DFT results

We ran DFT-r2SCAN on BaSrRuTiO6 (space group P42/mmc) (remark: doubtful; another spin order may be lower) and found that its magnetic moment is 2.00 μB/formula unit.
When Cu9O8 (space group P-1) is calculated with DFT-r2SCAN, the magnetic moment is 0.00 μB/formula unit.